Computed values

crystal & symmetry & functional & result \\
\hline
Sc2Co2Si & Immm & r2SCAN & spontaneous magnetization 0.15 T; spin polarization of the density of states at the Fermi level -25 % \\
Na3Mn2USe6 & C2/m, no. 12 & r2SCAN & spontaneous magnetization 0.46 T \\
C8H10FeN4O6S2 & P-1, no. 2 & r2SCAN+rVV10 & spontaneous magnetization 0.15 T \\
Sr2CaRuO6 & P2_1/c, no. 14 & r2SCAN & spontaneous magnetization 0.17 T; spin polarization of the density of states at the Fermi level 100 % \\
Rb2UPu2Se6 & C2/m, no. 12 & r2SCAN+rVV10 & spontaneous magnetization 0.37 T \\
K2Cu(SeO4)2 & P-1 & r2SCAN+U & spontaneous magnetization 0.050 T \\
Sr14Al8Bi3 & R-3, no. 148 & r2SCAN & spontaneous magnetization 0.007 T; spin polarization of the density of states at the Fermi level 16 % \\
TaNi7As2 & I4/mmm, no. 139 & r2SCAN & spontaneous magnetization 0.076 T; spin polarization of the density of states at the Fermi level 24 % \\
EuTi(PO4)2 & C2, no. 5 & r2SCAN & spontaneous magnetization 0.54 T; spin polarization of the density of states at the Fermi level 100 % \\
KTl3Mn2Cl9 & P-3m1, no. 164 & r2SCAN+U+rVV10 & spontaneous magnetization 0.25 T; spin polarization of the density of states at the Fermi level 100 % \\
FePd3Au & C2/c, no. 15 & r2SCAN & spontaneous magnetization 0.63 T; spin polarization of the density of states at the Fermi level -52 % \\
Fe2RhGe & F-43m & r2SCAN & spontaneous magnetization 1.25 T; spin polarization of the density of states at the Fermi level -22 % \\
HfNi4Rh & F-43m & r2SCAN & spontaneous magnetization 0.29 T; spin polarization of the density of states at the Fermi level -51 % \\
MgZr2C & P6_3/mmc, no. 194 & r2SCAN & spontaneous magnetization 0.024 T; spin polarization of the density of states at the Fermi level -17 % \\
Tl2Cr2VSe6 & C2/m, no. 12 & r2SCAN & spontaneous magnetization 0.31 T; spin polarization of the density of states at the Fermi level 77 % \\
LaScGe & P4/nmm & r2SCAN & spontaneous magnetization 0.26 T; spin polarization of the density of states at the Fermi level 13 % \\
C24H24MnN2O8 & P-1 & r2SCAN+rVV10 & spontaneous magnetization 0.11 T \\
La3NiAl2O9 & P-3m1 & r2SCAN+U & spontaneous magnetization 0.070 T; spin polarization of the density of states at the Fermi level 100 % \\
La5Ge2Te & I4/mcm, no. 140 & r2SCAN & spontaneous magnetization 0.13 T; spin polarization of the density of states at the Fermi level 17 % \\
Ni3Rh2Pt6 & P-1, no. 2 & r2SCAN & spontaneous magnetization 0.56 T; spin polarization of the density of states at the Fermi level -40 % \\
NiPt2Cu & I4/mmm, no. 139 & r2SCAN & spontaneous magnetization 0.36 T; spin polarization of the density of states at the Fermi level -47 % \\
effenbergerite (Han blue) & - & r2SCAN & spontaneous magnetization 0.052 T \\
Sc8C3P2 & C2/m, no. 12 & r2SCAN & spontaneous magnetization 0.098 T; spin polarization of the density of states at the Fermi level 6 % \\
CuRe2(NH3)4O8 & P-1, no. 2 & r2SCAN+U+rVV10 & spontaneous magnetization 0.042 T \\